Simulation summary

We ran optB86b-vdW on the (100) surface of MgPb6S7 (C2/m) (12.9 Å film) and found that its surface electron affinity (EA) is 3.38 eV.
We ran r²SCAN on a (11-20)-oriented surface of CuGeAsS (#160) (7.6 Å thin film) and found that its surface electron affinity (EA) is 4.69 eV.
When the (010) surface of C16H26Cu2N4O12 (P-1) (ending in H (out of H2O) over 2 H (out of 6 H), C, H (out of H2O), H, C, H (out of HO), C and CO2, from the bulk band edges) is calculated with r2SCAN+rVV10, the surface electron affinity (EA) is 3.49 eV.
When a (101)-oriented surface of Cs3CoCl5 (#140) (top layer half a plane of Cl, then Cl and Cs, from the bulk band edges) is calculated with HSE06, the surface electron affinity (EA) is 2.68 eV.
When a (331)-oriented surface of BaSrAuAs (#216) (top layer half a plane of Au, then Ba, from the bulk band edges) is calculated with r2SCAN+rVV10, the surface electron affinity (EA) is 2.42 eV.
We ran r²SCAN on a (110)-oriented surface of Ca2V2O7 (#2) (top layer 2 O, then Ca, from the bulk band edges) and found that its surface electron affinity (EA) is 4.24 eV.
When a (100)-oriented surface of InAl4As3Sb2 (#5) (14.1 Å thin film) is calculated with HSEsol, the surface electron affinity (EA) is 4.37 eV.
When a (100)-oriented surface of La3GaOS5 (#62) (top layer S, then Ga, from the bulk band edges) is calculated with HSE06, the surface electron affinity (EA) is 4.55 eV.
When a sheet of Sr2CaI6 is calculated with r²SCAN, the electron affinity (EA) is 2.53 eV.
We ran r²SCAN on a (010)-oriented surface of CuAlTeS (#9) (top layer Cu, then TeS, from the bulk band edges) and found that its surface electron affinity (EA) is 3.52 eV.
When a (021)-oriented surface of SrFe2OS2 (#59) (top layer S, then FeO, S and Fe, from the bulk band edges) is calculated with HSE06, the surface electron affinity (EA) is 2.94 eV.
We ran r²SCAN on the (110) surface of HfSnS3Se (Imm2) (10.4 Å film) and found that its surface electron affinity (EA) is 5.09 eV.
When the (10-11) surface of BaCaMgF6 (P-31c) (ending in F (out of BaF2) over Mg and F, from the bulk band edges) is calculated with HSE06, the surface electron affinity (EA) is 1.07 eV.
When a (012)-oriented surface of Sb8Se9S3 (#2) (top layer SeS, then 4 Sb, from the bulk band edges) is calculated with r2SCAN+rVV10, the surface electron affinity (EA) is 4.25 eV.
We ran HSE06 on a (001)-oriented surface of K3Ta2S11 (#15) (top layer KS (out of KS2), then S (out of KS2), K, 2 S, KS, Ta2S2, 2 S, 4 S, 2 S, Ta2S2, KS, 2 S, K, KS2, KS2 and K, from the bulk band edges) and found that its surface electron affinity (EA) is 2.74 eV.
When a (001)-oriented surface of AgBS2 (#15) (11.6 Å thin film) is calculated with r²SCAN, the surface electron affinity (EA) is 3.96 eV.